First-principles data

formula	symmetry	functional	remark	result
La-Cu-In compound LaCuIn	P6₃/mmc	r2SCAN	doubtful: it relaxed to a cell whose proportions differ from the given one's by over 8%	unit cell volume (6 atoms) 148.6 Å³
Hf-Au-Cu-Zn compound Hf₃AuCu₂Zn₃	P-62m	PBEsol	-	unit cell volume 144.8 Å³; number of atoms in the cell 9; volume per atom 16.09 Å³
Pb₂HgO₂Br₂	C2/m	rev-vdW-DF2	-	unit cell volume (Z = 2) 328.7 Å³
SrNi₂TeO₆	R3	r2SCAN+U	-	unit cell volume (hexagonal axes, Z = 3) 353.1 Å³
CaAlSiN3	Cc	revPBE	-	unit cell volume 290.9 Å³; number of formula units Z 4; volume per atom 12.12 Å³
TaRuNi2	P4/mmm	PBE	-	unit cell volume 52.87 Å³; number of atoms in the cell 4
TaNbO5	Pmmm	SevenNet-l3i5 (machine-learned potential)	-	unit cell volume (Z = 2) 200.1 Å³
NiAs₂O₄	P4₂/mbc	CHGNet 0.3.0 (machine-learned potential)	-	unit cell volume 409.5 Å³; number of atoms in the cell 28
potassium tin iodide (KSnI₃)	R-3	r2SCAN	-	unit cell volume (hexagonal axes) 1418 Å³; number of atoms in the cell 30
Cu₃GeSe₂S₂	C2	r2SCAN	-	unit cell volume (16 atoms) 311.2 Å³
potassium iron chromium oxide (K₄FeCrO₈)	Cm	r2SCAN+U	-	unit cell volume (Z = 2) 463.7 Å³
Ba3Dy2O6	R-3c	HSE06	-	unit cell volume (hexagonal axes) 1179 Å³; number of formula units Z 6; volume per atom 17.87 Å³
AgSi₂AsP₂	Cc	r2SCAN	-	unit cell volume (24 atoms) 485.8 Å³; volume per atom 20.24 Å³
zinc oxide (ZnO)	P6₄22	PET-MAD-S 1.6 (machine-learned potential)	-	unit cell volume (Z = 3) 63.44 Å³
NbTi₂SiC₄	P3m1	AM05	-	unit cell volume 99.78 Å³; number of formula units Z 1
La5ScRh2Zn4	I4mm	PBEsol	-	unit cell volume (Z = 2) 552.0 Å³